CdMgSi<sub>2</sub>As<sub>4</sub> (space group I-4, no. 82) / G₀W₀@r²SCAN (with r²SCAN's spin-orbit coupling added) / calculated direct bandgap E<sub>g</sub>,dir (G0W0 with SOC) 2.05 eV / calculated G₀W₀+SOC gap difference E<sub>g</sub>(direct) − E<sub>g</sub>(fundamental) 0.00 eV
Hf<sub>3</sub>Ge<sub>3</sub>N<sub>8</sub> (space group R-3m, no. 166), +3% biaxial strain in the (11-20) plane / r2SCAN meta-GGA / lowest zone-center optical phonon frequency (negative if imaginary) -30.58 cm⁻¹ / average ε<sub>∞</sub> 7.935 / mean long-wavelength refractive index 2.817
YScCo2Ga (space group Imm2) / r2SCAN meta-GGA / yttrium 4d density of states at the Fermi energy per eV per yttrium atom 0.52 / scandium 3d density of states at the Fermi energy per eV per scandium atom 0.63 / cobalt 3d density of states at the Fermi energy per eV per cobalt atom 0.71 / gallium 4s density of states at the Fermi energy per eV per gallium atom 0.028 / gallium 4p density of states at the Fermi energy per eV per gallium atom 0.58
UKOS<sub>2</sub> (space group P2<sub>1</sub>/m, no. 11) / r²SCAN+rVV10 / abs(C<sub>Q</sub>) for O 0.594 MHz / highest-frequency O NQR line 0.178 MHz
Sn<sub>15</sub>GeH<sub>64</sub> (space group P1, no. 1) / HSE06 hybrid DFT / calculated band gap in the presence of spin-orbit coupling 6.06 eV
BaIr<sub>2</sub>In<sub>9</sub> intermetallic (space group P6/mmm, no. 191), Zn-on-In substitution (Zn<sub>In</sub>) (10-fold site), 1 in 18 / DFT (PBEsol) / N(E) within ~0.4 eV of E<sub>F</sub> 0.238 states/eV per atom
Nb<sub>2</sub>CS MAX phase (space group P6<sub>3</sub>/mmc, no. 194) / r2SCAN meta-GGA / free-carrier plasma energy without interband screening 4.95 eV / smallest principal Drude plasma energy ħω_p 2.87 eV / energy of the lowest-lying plasmon 22.66 eV / plasmonic figure of merit −ε′/ε″ at 633 nm 0.78 / solar absorptance at zero transmittance 35 % / T<sub>vis</sub> of a 10 nm film 37 %
HgRbSbSe<sub>3</sub> (0 1 0) surface (space group P2<sub>1</sub>/c, no. 14), outermost layer Rb (out of RbSe), subsurface a half-occupied layer of Hg, Se (out of RbSe) and 2 Se, from the bulk band edges / HSE06 hybrid DFT / VBM depth below vacuum 4.07 eV
Hf3ZrCo4 (space group R-3m) / r2SCAN meta-GGA / optical reflectivity R at 450 nm 49 % / optical reflectivity R at 550 nm 43 % / optical reflectivity R at 633 nm 43 % / optical reflectivity R at 650 nm 43 %
CuAg<sub>17</sub>Zn<sub>12</sub>Al<sub>6</sub> intermetallic (space group Pm, no. 6) / DFT (PBEsol) / net magnetization 0.00 Bohr magnetons per atom
barium strontium oxide BaSr<sub>4</sub>O<sub>5</sub> (space group C2/m, no. 12) / r2SCAN meta-GGA / rms atomic displacement of barium per Cartesian direction at 298 K 0.084 angstrom / rms atomic displacement of strontium per Cartesian direction at 298 K 0.080 angstrom / rms atomic displacement of oxygen per Cartesian direction at 298 K 0.093 angstrom
Y<sub>2</sub>Pd<sub>5</sub>Zn<sub>5</sub> intermetallic (space group Pmmm, no. 47) / r2SCAN meta-GGA / electronic density of states at the Fermi level N(E<sub>F</sub>) 0.44 per eV per atom
barium tungsten sulfide Ba<sub>2</sub>WS<sub>5</sub> (space group I4mm, no. 107), holes / r²SCAN+SOC (remark: The undoped crystal's own electrons and holes change the coefficient by 10 μV/K or more up to 10¹⁸ per cm³ at 600 K and up to 10¹⁹ at 900 K, and the second set's often at heavier doping and lower temperature too. Those values hang on the gap, and on giving electrons and holes the same relaxation time. r2SCAN usually makes a gap too narrow. HSE06 gives these bands a gap of 1.20 eV) / maximum power factor divided by relaxation time at 600 K with a Seebeck coefficient magnitude of at least 100 μV/K 16 ×10¹⁰ W/(m K² s)
MgLi<sub>2</sub>K<sub>4</sub>SiAs<sub>4</sub> (space group I-42m, no. 121) / r²SCAN+rVV10 / ΔH<sub>f</sub> -0.69 eV per atom
tantalum aluminum germanide Ta<sub>4</sub>AlGe (space group I422, no. 97), (1 0 0) surface, 12.5 Å film / SOGGA / vacuum work function 3.85 eV
La<sub>3</sub>Ge<sub>2</sub>Cl (space group Immm, no. 71) / r2SCAN meta-GGA / net magnetization 0.00 Bohr magnetons per atom
calcium phosphide CaP<sub>2</sub> (space group P2<sub>1</sub>/c, no. 14), negative charge carriers (e⁻) / HSE06+SOC / S at carrier concentration 1e+18 cm⁻³ and T = 600 K -648 uV/K / S at carrier concentration 1e+19 cm⁻³ and T = 600 K -451 uV/K / S at carrier concentration 1e+20 cm⁻³ and T = 600 K -262 uV/K / S at carrier concentration 1e+21 cm⁻³ and T = 600 K -108 uV/K
SrCa<sub>5</sub>Zn<sub>4</sub> intermetallic (space group P4/mmm, no. 123) / r2SCAN meta-GGA / B<sub>0</sub> 28 GPa
chromium platinum rhodium phosphide CrPt<sub>4</sub>RhP (space group P4/mmm, no. 123) / PBEsol+SOC / N(E) within ~0.2 eV of E<sub>F</sub> 1.011 states/eV per atom / maximum atom-resolved spin moment 2.591 μB / maximum absolute site-resolved orbital moment m<sub>orb</sub> 0.115 μB
manganese aluminum silicide MnAlSi (space group I4mm, no. 107), holes / HSE06+SOC / maximum S²σ/τ at 300 K 18 ×10¹⁰ W/(m K² s) / maximum S²σ/τ at 600 K 45 ×10¹⁰ W/(m K² s) / maximum S²σ/τ at 900 K 63 ×10¹⁰ W/(m K² s)
In<sub>2</sub>Ba<sub>7</sub>Se<sub>6</sub>F<sub>8</sub> (space group C2/m, no. 12), negative charge carriers (e⁻) / r²SCAN+SOC / S at carrier concentration 1e+18 cm⁻³ and T = 900 K -565 uV/K / S at carrier concentration 1e+19 cm⁻³ and T = 900 K -367 uV/K / S at carrier concentration 1e+20 cm⁻³ and T = 900 K -175 uV/K
Mg<sub>4</sub>AsPN<sub>6</sub> (space group Cm, no. 8) / DFT (PBEsol) / lowest zone-center optical phonon frequency (negative if imaginary) 207.3 cm⁻¹ / average ε<sub>∞</sub> 4.544 / mean long-wavelength refractive index 2.132
Sr<sub>2</sub>MgAu<sub>3</sub>Zn<sub>4</sub> intermetallic (space group P-4m2, no. 115) / r2SCAN meta-GGA / electronic density of states at the Fermi level N(E<sub>F</sub>) 0.50 per eV per atom
Pb2CrUO6 (space group C2/m) / HSE06 hybrid DFT / calculated energy gap 2.86 eV
La<sub>2</sub>NiGa<sub>10</sub> intermetallic (space group I4/mmm, no. 139), +1% biaxial strain in the (100) plane / r2SCAN meta-GGA / N(E) within ~0.4 eV of E<sub>F</sub> 0.245 states/eV per atom / mean in-plane stress σ<sub>∥</sub> (positive = tensile) 1.004 GPa
Ru<sub>5</sub>Rh<sub>4</sub> intermetallic (space group R-3m, no. 166) / r²SCAN+rVV10 / bandwidth of hyperbolic dispersion 0.00 eV / chroma √(a*² + b*²) 1 / color coordinate L* 89 / redness (a*) 0.00 / CIE b* 0.0 / lowest principal plasma energy 5.47 eV
Ge3Si4C7 (space group R3m) / HSE06 hybrid DFT / transverse acoustic velocity v<sub>T</sub> in polycrystalline form 6.391 km s⁻¹ / θ<sub>D</sub> from elastic constants 943.0 K
iron manganese silicide FeMn<sub>2</sub>Si<sub>2</sub> (space group Immm, no. 71) / DFT (PBEsol) / lowest zone-center optical phonon frequency (negative if imaginary) 79.07 cm⁻¹
amorphous Ta<sub>2</sub>O<sub>5</sub>-ZrO<sub>2</sub>-SiO<sub>2</sub> (molar ratio 55:35.7:9.3) / r²SCAN with HSE06's shift (remark: a learned potential made the glass) / calculated E<sub>Tauc</sub> 4.70 eV / refractive index at 633 nm 2.094
TiFe<sub>2</sub>Ir intermetallic (space group P4/mmm, no. 123) / r2SCAN meta-GGA / density of states at the Fermi level with spin-orbit coupling 0.42 per eV per atom / E<sub>coh</sub> with spin-orbit coupling 5.43 eV per atom
CsCl-type KH (space group Pm-3m) / r2SCAN meta-GGA / lattice constant a 3.365 angstrom / mass density 1.747 g/cm^3 / average nearest-neighbor distance ⟨d<sub>NN</sub>⟩ 2.915 angstrom / shortest center-to-vertex distance in the H coordination polyhedron 2.915 angstrom / longest H–X distance (X = first-shell neighbor) 2.915 angstrom [measured: KH (B1, Fm-3m): density 1.47 g/cm³]
zinc-blende MnTe, +1.5% biaxial strain in the (111) plane, other dimensions held / PBEsol+SOC / calculated energy gap 0.00 eV [measured: MnTe (zincblende, F-43m): band gap 3.2 eV (film, s-p bandgap, MBE epilayer, optical reflectance)]